With r²SCAN+rVV10 with HSE06 band edges, we obtain for tetragonal GeO₂(100)/tetragonal Li₂CN₂(100) a valence offset (film less substrate) of -2.51 eV and a conduction offset (film less substrate) of -3.68 eV.